Ba4 Bi1 O1 P1 (I4mm, #107) by r2SCAN+SOC -> hole-band spin splitting 0.00 meV, magnitude of the conduction-band spin splitting 0.00 meV, spin-splitting strength α in the conduction band 0.07 eV Å
Ca2CrVO7 (Cm) by r2SCAN+U -> 46 component of the elastic stiffness tensor in Voigt notation 16.3 GPa